Simulation summary

Q: What does r2SCAN+U give for Mg30MnFeO32 (Pmmm, #47)?
A: The average Bader charge of Mg is 1.74 e, the average Bader charge of Mn is 1.46 e, the average Bader charge of Fe is 1.39 e and the average Bader charge of O is -1.72 e.

Task: estimate the r²SCAN result for RhPt5Sn2 (Pbam).
Answer: average Bader charge of Rh -0.16 e, average Bader charge of Pt -0.45 e and average Bader charge of Sn 1.19 e

Task: estimate the r²SCAN result for Sr2NiCuN (P4/mmm, #123).
Answer: average Bader charge of Sr 1.32 e, average Bader charge of Ni -0.06 e, average Bader charge of Cu -1.07 e and average Bader charge of N -1.50 e

Task: estimate the r²SCAN result for MgGa2S4 (C2/c, #15).
Answer: average Bader charge of Mg 1.71 e, average Bader charge of Ga 1.33 e and average Bader charge of S -1.09 e

Task: estimate the r2SCAN+rVV10 result for CeTeSe (Immm).
Answer: average Bader charge of Ce 1.76 e, average Bader charge of Te -0.64 e and average Bader charge of Se -1.13 e

Q: What does r²SCAN give for Na2MgSn2S6 (C2/m, #12)?
A: The average Bader charge of Na is 0.87 e, the average Bader charge of Mg is 1.70 e, the average Bader charge of Sn is 1.73 e and the average Bader charge of S is -1.15 e.

Task: estimate the r²SCAN result for ordered BaMg0.5Zn0.5 (Fm-3m, #225).
Answer: average Bader charge of Ba 0.96 e, average Bader charge of Mg -0.77 e and average Bader charge of Zn -1.14 e

Q: What does r²SCAN give for TaNiSi (P21/m, #11)?
A: The average Bader charge of Ta is 1.19 e, the average Bader charge of Ni is -0.58 e and the average Bader charge of Si is -0.61 e.